Calculated properties

Crystal; Space group; Functional; Result
PdAg6Au2; C2/m; r2SCAN; "Pd 4d PDOS per atom integrated over occupied states 9.6; Pd 4d-band center vs. EF (occupied states) -2.08 eV; Ag 4d PDOS per atom integrated over occupied states 9.9; Ag 4d-band center vs. EF (occupied states) -4.60 eV; Au 5d PDOS per atom integrated over occupied states 9.8; Au 5d-band center vs. EF (occupied states) -4.33 eV"
rhombohedral Cu2Au4AlSb; #166; r2SCAN; "Sb 5s PDOS per atom integrated over occupied states 1.9; Sb 5s-band center vs. EF (occupied states) -9.37 eV; Sb 5p PDOS per atom integrated over occupied states 3.6; Sb 5p-band center vs. EF (occupied states) -3.72 eV"
orthorhombic BaSeO4; #62; r2SCAN; "Ba 5p PDOS per atom integrated over occupied states 6.0; barycentre of the filled part of the Ba 5p band referenced to the valence band edge Ev -9.76 eV; Se 4p PDOS per atom integrated over occupied states 1.4; barycentre of the filled part of the Se 4p band referenced to the valence band edge Ev -4.84 eV; O 2p PDOS per atom integrated over occupied states 5.0; barycentre of the filled part of the O 2p band referenced to the valence band edge Ev -1.81 eV"
triclinic C14H16N10O8S2; #2; r2SCAN+rVV10; "C 2p PDOS per atom integrated over occupied states 2.6; barycentre of the filled part of the C 2p band referenced to the valence band edge Ev -5.07 eV; H 1s PDOS per atom integrated over occupied states 0.6; barycentre of the filled part of the H 1s band referenced to the valence band edge Ev -5.40 eV; O 2p PDOS per atom integrated over occupied states 4.4; barycentre of the filled part of the O 2p band referenced to the valence band edge Ev -3.92 eV"
trigonal RbTmSnBr6; #149; r2SCAN+rVV10; "Br 4p PDOS per atom integrated over occupied states 5.4; barycentre of the filled part of the Br 4p band referenced to the valence band edge Ev -2.14 eV"
rhombohedral Cs2PbZr3O8; #160; r2SCAN; "Cs 5p PDOS per atom integrated over occupied states 5.9; barycentre of the filled part of the Cs 5p band referenced to the valence band edge Ev -7.06 eV; Pb 6s PDOS per atom integrated over occupied states 1.7; barycentre of the filled part of the Pb 6s band referenced to the valence band edge Ev -5.56 eV; Pb 6p PDOS per atom integrated over occupied states 1.2; barycentre of the filled part of the Pb 6p band referenced to the valence band edge Ev -2.02 eV"
Sr3Rh4Pb13; Pm-3n; r2SCAN; "Rh 4d PDOS per atom integrated over occupied states 8.5; Rh 4d-band center vs. EF (occupied states) -2.22 eV; Pb 6s PDOS per atom integrated over occupied states 1.7; Pb 6s-band center vs. EF (occupied states) -8.53 eV; Pb 6p PDOS per atom integrated over occupied states 2.5; Pb 6p-band center vs. EF (occupied states) -2.47 eV"
NiPd; Pmma; r2SCAN; "Ni 3d PDOS per atom integrated over occupied states 8.7; Ni 3d-band center vs. EF (occupied states) -1.89 eV; Pd 4d PDOS per atom integrated over occupied states 9.3; Pd 4d-band center vs. EF (occupied states) -3.24 eV"
orthorhombic InSn4Se5; #71; r2SCAN+rVV10; "In 5s PDOS per atom integrated over occupied states 1.5; In 5s-band center vs. EF (occupied states) -4.36 eV; In 5p PDOS per atom integrated over occupied states 1.4; Sn 5s PDOS per atom integrated over occupied states 1.9; Sn 5s-band center vs. EF (occupied states) -6.24 eV; Sn 5p PDOS per atom integrated over occupied states 1.8"
triclinic AgC4NH3I; #2; r2SCAN+rVV10; "Ag 4d PDOS per atom integrated over occupied states 9.9; barycentre of the filled part of the Ag 4d band referenced to the valence band edge Ev -2.68 eV; C 2p PDOS per atom integrated over occupied states 2.6; barycentre of the filled part of the C 2p band referenced to the valence band edge Ev -5.71 eV; N 2p PDOS per atom integrated over occupied states 3.3; barycentre of the filled part of the N 2p band referenced to the valence band edge Ev -4.75 eV"
C14H10F2N2; P21/c; r2SCAN+rVV10; "C 2p PDOS per atom integrated over occupied states 2.7; barycentre of the filled part of the C 2p band referenced to the valence band edge Ev -5.29 eV; H 1s PDOS per atom integrated over occupied states 0.7; barycentre of the filled part of the H 1s band referenced to the valence band edge Ev -6.33 eV; N 2p PDOS per atom integrated over occupied states 3.3; barycentre of the filled part of the N 2p band referenced to the valence band edge Ev -3.80 eV"
ZrNbFe2; Fm-3m; r2SCAN; "Zr 4d PDOS per atom integrated over occupied states 3.2; Zr 4d-band center vs. EF (occupied states) -2.48 eV; Nb 4d PDOS per atom integrated over occupied states 4.4; Nb 4d-band center vs. EF (occupied states) -2.40 eV; Fe 3d PDOS per atom integrated over occupied states 6.9; Fe 3d-band center vs. EF (occupied states) -2.01 eV"
trigonal Bi2FeO6; #150; r2SCAN+U; "Bi 6s PDOS per atom integrated over occupied states 1.3; Bi 6s-band center vs. EF (occupied states) -9.45 eV; Bi 6p PDOS per atom integrated over occupied states 1.1; Bi 6p-band center vs. EF (occupied states) -4.90 eV; Fe 3d PDOS per atom integrated over occupied states 5.6; Fe 3d-band center vs. EF (occupied states) -6.26 eV"
orthorhombic BaPt3Ga5; #63; r2SCAN; "Ga 4p PDOS per atom integrated over occupied states 2.2; Ga 4p-band center vs. EF (occupied states) -3.94 eV"
monoclinic ordered ScPtSb0.5As0.5; #6; r2SCAN; "Sc 3d PDOS per atom integrated over occupied states 1.8; barycentre of the filled part of the Sc 3d band referenced to the valence band edge Ev -2.81 eV; Pt 5d PDOS per atom integrated over occupied states 9.0; barycentre of the filled part of the Pt 5d band referenced to the valence band edge Ev -4.22 eV; Sb 5s PDOS per atom integrated over occupied states 1.6; barycentre of the filled part of the Sb 5s band referenced to the valence band edge Ev -10.47 eV"
monoclinic AgB2PO6; #15; r2SCAN+rVV10; "O 2p PDOS per atom integrated over occupied states 5.0; barycentre of the filled part of the O 2p band referenced to the valence band edge Ev -4.53 eV"
monoclinic K2Na2Sm4Nb2O13; #15; r2SCAN; "K 3p PDOS per atom integrated over occupied states 6.0; barycentre of the filled part of the K 3p band referenced to the valence band edge Ev -12.43 eV; Sm 5d PDOS per atom integrated over occupied states 1.2; barycentre of the filled part of the Sm 5d band referenced to the valence band edge Ev -2.10 eV; Nb 4d PDOS per atom integrated over occupied states 2.6; barycentre of the filled part of the Nb 4d band referenced to the valence band edge Ev -3.36 eV"
Na2TiVO5; Cmc21; r2SCAN+U; "Ti 3d PDOS per atom integrated over occupied states 1.9; barycentre of the filled part of the Ti 3d band referenced to the valence band edge Ev -4.15 eV; V 3d PDOS per atom integrated over occupied states 3.0; barycentre of the filled part of the V 3d band referenced to the valence band edge Ev -3.85 eV; O 2p PDOS per atom integrated over occupied states 5.0; barycentre of the filled part of the O 2p band referenced to the valence band edge Ev -3.70 eV"
ScTiAl4; F-43m; r2SCAN; "Sc 3d PDOS per atom integrated over occupied states 1.9; Sc 3d-band center vs. EF (occupied states) -1.58 eV; Ti 3d PDOS per atom integrated over occupied states 2.9; Ti 3d-band center vs. EF (occupied states) -1.12 eV; Al 3p PDOS per atom integrated over occupied states 2.4; Al 3p-band center vs. EF (occupied states) -3.66 eV"
orthorhombic Ba3Au2In9; #71; r2SCAN; "Ba 5p PDOS per atom integrated over occupied states 5.9; Ba 5p-band center vs. EF (occupied states) -13.81 eV; Au 5d PDOS per atom integrated over occupied states 9.7; Au 5d-band center vs. EF (occupied states) -4.48 eV; In 5s PDOS per atom integrated over occupied states 1.2; In 5s-band center vs. EF (occupied states) -5.48 eV"
monoclinic C12H16Fe2N4O2S2; #9; r2SCAN+rVV10; "N 2p PDOS per atom integrated over occupied states 3.2; barycentre of the filled part of the N 2p band referenced to the valence band edge Ev -5.12 eV; H 1s PDOS per atom integrated over occupied states 0.6; barycentre of the filled part of the H 1s band referenced to the valence band edge Ev -6.42 eV; Fe 3d PDOS per atom integrated over occupied states 6.9; barycentre of the filled part of the Fe 3d band referenced to the valence band edge Ev -1.56 eV"
monoclinic Bi2HgO4; #12; r2SCAN+rVV10; "O 2p PDOS per atom integrated over occupied states 5.0; barycentre of the filled part of the O 2p band referenced to the valence band edge Ev -2.68 eV"
KLi2Ga2Ge2; R-3m; r2SCAN; "Ge 4s PDOS per atom integrated over occupied states 1.4; Ge 4s-band center vs. EF (occupied states) -8.35 eV; Ge 4p PDOS per atom integrated over occupied states 3.2; Ge 4p-band center vs. EF (occupied states) -2.56 eV"
triclinic CsPdHBr6; #2; r2SCAN+rVV10; "Cs 5p PDOS per atom integrated over occupied states 6.0; barycentre of the filled part of the Cs 5p band referenced to the valence band edge Ev -6.86 eV; Pd 4d PDOS per atom integrated over occupied states 8.5; barycentre of the filled part of the Pd 4d band referenced to the valence band edge Ev -3.61 eV; H 1s PDOS per atom integrated over occupied states 0.6; barycentre of the filled part of the H 1s band referenced to the valence band edge Ev -5.96 eV"